Calculated properties

TiRu6P4 in P-6m2
functional: DFT (PBEsol)
conventional cell volume: 145.8 Å³
number of atoms in the cell: 11

Ti4N in Pm-3m
functional: r2SCAN meta-GGA
conventional cell volume: 71.80 Å³
number of atoms in the cell: 5
volume per atom: 14.36 Å³

tetragonal LaAu2In2 in I4/mmm
functional: PET-OMat-S (machine-learned potential)
conventional cell volume (10 atoms): 245.9 Å³
volume per atom: 24.59 Å³

hexagonal ErInO3
functional: r2SCAN+rVV10
conventional cell volume (30 atoms): 408.0 Å³

orthorhombic Ni5Al in Cmmm
functional: MACE-MPA-0 (machine-learned potential)
conventional cell volume: 134.2 Å³
number of atoms in the cell: 12

rhombohedral ErTlS2 in R-3m
functional: HISS
conventional cell volume (hexagonal axes, Z = 3): 309.2 Å³

trigonal Al3AsSb2 in P3m1
functional: PET-OMAD-S (machine-learned potential)
conventional cell volume (Z = 1): 161.9 Å³

tetragonal ordered Sn0.125Ge0.125Si0.75 in P-42m
functional: rSCAN
conventional cell volume (8 atoms): 176.6 Å³

rhombohedral Cu3(PO4)2 in R3
functional: r2SCAN+U
conventional cell volume (hexagonal axes): 462.9 Å³
number of atoms in the cell: 39

cubic Sc4P3Se in Pm-3m
functional: MS1
conventional cell volume: 155.4 Å³
number of formula units Z: 1
volume per atom: 19.42 Å³

orthorhombic Be2Ru(CN)6 in Immm
functional: r2SCAN+rVV10
conventional cell volume: 559.5 Å³
number of formula units Z: 2

Ti5Pt3 in P-4m2
functional: DFT (PBEsol)
conventional cell volume: 121.8 Å³
number of atoms in the cell: 8